First-principles data

Within DFT-r2SCAN, Pt₈Ga₃Ge [Pm] is found to have a unit cell volume (12 atoms) of 180.2 Å³.
Within r2SCAN+rVV10, Ge2SSe [Pmc21] is found to have a cell volume V (8 atoms) of 179.1 Å³.
WMo₃Ru₁₂ [Pmm2] was studied in DFT-PBEsol, where its unit cell volume (16 atoms) equals 220.9 Å³ and its volume per atom equals 13.81 Å³.
Within PBE+D3(BJ), TiSSe [P3m1] is found to have a cell volume of 58.08 Å³ and a number of formula units Z of 1.
Within DFT-HSE06, Tb₂TeS₂ [Pnma] is found to have a volume of the unit cell (Z = 4) of 486.4 Å³.
L12 ZrRh₃ was studied in DFT-PBEsol, where its unit cell volume (Z = 1) equals 59.52 Å³.
Within DFT-PBE, D022 TaAl₃ [I4/mmm] is found to have a unit cell volume (8 atoms) of 127.6 Å³ and a volume per atom of 15.95 Å³.
ScNi₄In [F4̄3m] was studied in PET-OMat-S (machine-learned potential), where its unit cell volume equals 327.1 Å³ and its number of formula units Z equals 4.
Sc₂RhZn₃ [R3̄m] was studied in DFT-r2SCAN, where its cell volume V (hexagonal axes, Z = 3) equals 292.1 Å³ and its volume per atom equals 16.23 Å³.
Within PET-OMat-S (machine-learned potential), AlTaO₄ [P4̄m2] is found to have a conventional cell volume (Z = 1) of 60.82 Å³ and a volume per atom of 10.14 Å³.
Within DFT-r2SCAN, Ga2IrO5 [P2/m] is found to have a cell volume V (64 atoms) of 694.4 Å³.
Within optPBE-vdW, IrCu11 [C2/m] is found to have a cell volume V of 298.2 Å³, a number of atoms in the cell of 24 and a volume per atom of 12.42 Å³.
Within DFT-r2SCAN, ScTi₂N [Cmmm] is found to have a unit cell volume (8 atoms) of 121.0 Å³ and a volume per atom of 15.12 Å³.
Within SevenNet-l3i5 (machine-learned potential), smithsonite (ZnCO₃) [R3̄c] is found to have a unit cell volume (hexagonal axes, Z = 6) of 294.0 Å³ and a volume per atom of 9.801 Å³.
hexagonal close-packed Zn was studied in DFT-r2SCAN, where its volume of the conventional unit cell equals 28.68 Å³ and its number of atoms in the cell equals 2.
LaAgAs [P-6m2] was studied in DFT (LDA), where its unit-cell volume equals 67.61 Å³ and its number of atoms in the cell equals 3.